Simulation summary

At the r²SCAN+rVV10 with independent particles and HSE06's gap, where absorption reaches 1 per μm level, TaCu$_3$TeSe$_2$S in Cm, no. 8 (remark: by direct transitions alone, 0.63 eV above the indirect gap) shows a photon energy at which the absorption coefficient reaches 1 μm⁻¹ of 2.77 eV.
According to r²SCAN+rVV10 with independent particles and HSE06's gap, where absorption reaches 1 per μm, Be$_4$CuN$_3$ in R-3m, no. 166 (gap: HSE06, wavelength: 589, thickness: 500) (remark: by direct transitions alone, 0.24 eV above the indirect gap) has a photon energy at which the absorption coefficient reaches 1 μm⁻¹ of 2.24 eV.
At the r²SCAN+U with independent particles and r²SCAN+U's gap, where absorption reaches 1 per μm level, copper monoxide in C2/c, no. 15 (gap: own, wavelength: 589, thickness: 30) (remark: by direct transitions alone, 0.32 eV above the indirect gap) shows a photon energy at which the absorption coefficient reaches 1 μm⁻¹ of 1.81 eV.